With r²SCAN, we obtain for intermetallic Th$_{2}$Co in #12 a distance to the convex hull of 7 meV per atom, an E$_{coh}$ of 5.67 eV atom⁻¹, a DOS(E$_{F}$) of 0.89 per eV per atom, a bare Sommerfeld coefficient of 6.33 mJ/(mol K²), a ρ of 11.81 g/cm^3 and a spin-orbit-corrected formation energy per atom of -0.151 eV atom⁻¹.
With r²SCAN, we obtain for Ti3Fe2Ru in P4/mmm a distance to the convex hull of 15 meV per atom, an E$_{coh}$ of 5.36 eV atom⁻¹, a DOS(E$_{F}$) of 0.37 per eV per atom, a bare Sommerfeld coefficient of 5.28 mJ/(mol K²) and a ρ of 7.33 g/cm^3.
Calculations on intermetallic Mo$_{4}$Rh$_{5}$Zn in #123 with r²SCAN yield a distance to the convex hull of 8 meV per atom, an E$_{coh}$ of 5.36 eV atom⁻¹, a DOS(E$_{F}$) of 0.50 per eV per atom, a bare Sommerfeld coefficient of 11.8 mJ/(mol K²) and a ρ of 11.22 g/cm^3.
Calculations on AuSbTe in #14 with r2SCAN+rVV10 yield a distance to the convex hull of 39 meV per atom, an E$_{coh}$ of 3.12 eV atom⁻¹, a DOS(E$_{F}$) of 0.018 per eV per atom, a bare Sommerfeld coefficient of 0.12 mJ/(mol K²), a ρ of 8.45 g/cm^3 and a spin-orbit-corrected formation energy per atom of -0.075 eV atom⁻¹.